## PbGe3O8 (space group R-3, no. 148)
HSE06 results
remark: doubtful
hole mass (harmonic mean over directions): 1.594 m_e

## Fe13Co3 (space group P4/mmm, no. 123)
r2SCAN results
shear modulus: 90 GPa
Young's modulus: 233 GPa

## SiH (space group P-3m1, no. 164)
r²SCAN+rVV10 results
mean phonon frequency (Si): 319 cm-1
mean phonon frequency (H): 1117 cm-1

## Rh3Ge2 (space group P-3m1, no. 164)
r2SCAN results
resistivity times mean free path along worst axis: 14.6 ×10⁻¹⁶ Ω m²

## Ba2In (space group I4/mmm, no. 139)
r2SCAN results
plasma frequency: 2.25 eV
rms Fermi velocity: 4.16 ×10⁵ m/s
resistivity times mean free path: 44.6 ×10⁻¹⁶ Ω m²
lowest plasma frequency: 1.75 eV
highest plasma frequency: 2.47 eV
resistivity times mean free path along best axis: 35.7 ×10⁻¹⁶ Ω m²

## Rb2KNbO4 (space group I-42m, no. 121)
r2SCAN results
static dielectric constant: 5.5

## C5H3CoN8NaO2 (space group C2/c, no. 15)
r²SCAN+rVV10 results
net magnetic moment: 0.00 μB per atom

## alpha-TeO2 (space group P41212)
r2SCAN results
energy above hull: 0.0 meV/atom
cohesive energy: 3.71 eV/atom
density: 5.86 g/cm³
formation energy with spin-orbit coupling: -1.037 eV/atom
measured: cohesive energy = 241.8 kcal/mol, density = 5990 kg/m³ (tetragonal 422), formation enthalpy = -77.3 kcal/mol (298 K)

## SiC(110) [F-43m] deposited on Ta2O5(100)
r²SCAN+rVV10 with HSE06 band edges results
valence offset (film less substrate): 2.00 eV
conduction offset (film less substrate): -0.46 eV

## monoclinic ZrO2 (space group P21/c), Mg on Zr's site
r2SCAN results
transition level above valence band (0/-2): 0.57 eV

## CdIn2SiAs4 (space group I-42m, no. 121)
r²SCAN+rVV10 results
highest phonon frequency: 395 cm-1
highest longitudinal phonon frequency at gamma: 385 cm-1
mean phonon frequency: 172 cm-1
Debye temperature of the mean phonon frequency: 330 K
widest phonon gap: 127 cm-1
zero point energy: 32.0 meV/atom

## Nb2PdTe4 (space group C2/m, no. 12)
r2SCAN results
shear modulus: 26.8 GPa
Young's modulus: 71.7 GPa
Poisson ratio: 0.34
density: 7.91 g/cm³
hydrostatic bulk modulus: 72.3 GPa
universal anisotropy index: 1.6

## crystalline Ru on Al2O3
r²SCAN with HSE06 band edges results
remark: a learned potential made the glass; doubtful
hole barrier: 3.816 eV

## Ca5MgTe6 (space group P31m, no. 157)
LDA results
remark: doubtful: it includes the strain energy of another functional's geometry
energy of mixing from MgTe and CaTe in the P63mc structure: 21.74 meV/atom

## CsHoS2 (space group R-3m), at 300 K
r²SCAN+rVV10 results
cubic forces at classical thermal displacements percent of harmonic: 20
four phonon percent of heat carrying phonons scattering: 14
tunnelling percent of conductivity: 1

## YHfIr2Al (space group I-4m2, no. 119)
MACE-MPA-0 (machine-learned potential) results
volume: 19.8 Å³ per atom

## NbPd14Ag (space group P4/mmm, no. 123)
r2SCAN results
formation energy: -0.15 eV per atom

## MgMn2Pd3 (space group P2/m, no. 10)
r2SCAN results
formation energy: -0.59 eV per atom

## CsGeI3(11-20) grown on RbI(110)
r²SCAN+rVV10 results
work of separation: 0.146 J/m²
shortest distance across: 3.01 Å
interface dipole: 0.659 eV

## SnTeS4 (space group P2/m), +1.5% shear strain between [100] and [010]
DD-PBE0 results
calculated band gap: 1.14 eV

## Y3Ru2Ge4 (space group C2/m)
r2SCAN results
states at the Fermi level: 0.46 per eV per atom

## TiNb2Se6 (space group C2/m, no. 12)
r²SCAN+rVV10 results
colour CIELAB (L*): 64
colour CIELAB (a*): 10
colour CIELAB (b*): 12
colour CIELAB (C*): 16

## BeGeSb2 (space group I-42d, no. 122)
r²SCAN+rVV10 results
net magnetic moment: 0.00 μB per atom

## Pt2Ge(11-21) grown on Bi2Te2Se(0001)
r²SCAN+rVV10 results
shortest distance across: 2.64 Å

## SrCaZnSbP (space group Cmc21, no. 36), at 600 K
r²SCAN+rVV10 results
median speed (heat carriers along the worst direction): 1.9 km/s
median lifetime (heat carriers along the worst direction): 9.8 ps

## Ba3CaAm2O9 (space group P-3m1, no. 164)
r²SCAN shifted to the HSE06 gap results
onset of direct absorption at 1 per μm: 3.21 eV
calculated onset above band gap: 0.16 eV
direct absorption at 589 nm: 0.00 per μm
efficiency of an ideal solar cell 0.5 μm thick by direct absorption: 1.9 %

## Ca2Ge7O16 (space group P-4b2, no. 117), electrons
HSE06+SOC results
Seebeck coefficient at 300 K (doping 1e+18 per cm³): -370 μV/K
Seebeck coefficient at 300 K (doping 1e+19 per cm³): -183 μV/K
Seebeck coefficient at 300 K (doping 1e+20 per cm³): -54 μV/K

## LiRaYS3 (space group Cmcm, no. 63), at 300 K
r2SCAN results
cubic forces at classical thermal displacements percent of harmonic: 18
four phonon percent of heat carrying phonons scattering: 9
tunnelling percent of conductivity: 5

## MnSbO4 (space group Pbcn, no. 60)
r²SCAN+U results
elastic constant (C11): 222 GPa
elastic constant (C12): 120 GPa
elastic constant (C13): 127 GPa
elastic constant (C22): 262 GPa
elastic constant (C23): 125 GPa
elastic constant (C33): 304 GPa

## EuCrTeO6 (space group P-31c, no. 163)
r2SCAN results
mean on site force constant (Eu): 139 N/m
mean on site force constant (Cr): 379 N/m
mean on site force constant (Te): 677 N/m
mean on site force constant (O): 215 N/m

## orthorhombic Bi2SiO5 (space group Cmc21, no. 36), Ge(Bi), 1 in 8
PBEsol results
net spin moment of the cell: 1 μB
largest spin moment on one atom: 0.179 μB

## Mn4O7F (space group P21, no. 4)
r²SCAN+U results
nearest neighbours (Mn–O): 1.84 Å
nearest neighbours (Mn–F): 1.98 Å